1. orthorhombic GaSe2Y3 (No. 71): DFT-PBEsol unit cell volume 282.6 Å³, number of formula units Z 2
2. orthorhombic GeOSr3 (No. 62): DFT-r2SCAN unit cell volume 518.0 Å³, number of atoms in the cell 20
3. rhombohedral Cd4SeTe3 (No. 160): DFT-PBEsol unit cell volume (hexagonal axes) 788.6 Å³, number of formula units Z 3
4. tetragonal AsP2RbZn4 (No. 123): DFT-r2SCAN unit cell volume (8 atoms) 170.5 Å³
5. hexagonal thorium monotelluride (No. 187): r2SCAN+rVV10 cell volume (Z = 1) 63.04 Å³
6. monoclinic Hf2Si4TiZr (No. 6): DFT-r2SCAN unit cell volume (8 atoms) 132.7 Å³
7. tetragonal Ir2PrZn4 (No. 136): r2SCAN+rVV10 unit-cell volume (Z = 2) 235.8 Å³
8. orthorhombic BFe4P (No. 26): DFT-r2SCAN volume of the conventional unit cell (Z = 2) 122.4 Å³
9. trigonal AsIn3P2 (No. 156): PET-OMAD-S (machine-learned potential) unit-cell volume (6 atoms) 158.0 Å³
10. Sr2V3O9 (Cc): r2SCAN+U+rVV10 unit cell volume 730.2 Å³, number of atoms in the cell 56, volume per atom 13.04 Å³
11. hexagonal Cu2La (No. 191): DFT-r2SCAN conventional cell volume 61.86 Å³, number of atoms in the cell 3, volume per atom 20.62 Å³
12. tetragonal MgP4Zn5 (No. 111): PET-OMat-S (machine-learned potential) volume of the unit cell 192.2 Å³, number of formula units Z 1